Calculated properties

r2SCAN with HSE06's shift run on glassy Ge29Sb12Se37S22 (remark: a learned potential made the glass) finished: refractive index at 1550 nm = 2.863
r2SCAN with HSE06's shift run on glassy Ge29Se65Te6 (remark: a learned potential made the glass) finished: refractive index at 1550 nm = 2.588
r2SCAN with HSE06's shift run on glassy Ge36Si14Se50 (remark: a learned potential made the glass) finished: refractive index at 1550 nm = 3.103
r2SCAN with HSE06's shift run on glassy Sb37Ge23Te40 (remark: a learned potential made the glass) finished: refractive index at 1550 nm = 5.384
r2SCAN with HSE06's shift run on glassy Sb23Ge15Se40Te22 (remark: a learned potential made the glass) finished: refractive index at 1550 nm = 3.416
r2SCAN with HSE06's shift run on glassy Ge33As27Te22Se18 (remark: a learned potential made the glass) finished: refractive index at 1550 nm = 4.040
r2SCAN with HSE06's shift run on glassy As12Se88 (remark: a learned potential made the glass) finished: refractive index at 1550 nm = 2.715
r2SCAN with HSE06's shift run on glassy As13Sb10Te77 finished: refractive index at 1550 nm = 4.963
r2SCAN with HSE06's shift run on glassy Sb34As22Se44 (remark: a learned potential made the glass) finished: refractive index at 1550 nm = 3.616
r2SCAN with HSE06's shift run on amorphous Ge19Se73S8 (remark: a learned potential made the glass) finished: refractive index at 1550 nm = 2.458
r2SCAN with HSE06's shift run on glassy As19Se67Te14 (remark: a learned potential made the glass) finished: refractive index at 1550 nm = 3.100
r2SCAN with HSE06's shift run on glassy Ge24Sb24Si21Te31 (remark: a learned potential made the glass) finished: refractive index at 1550 nm = 4.334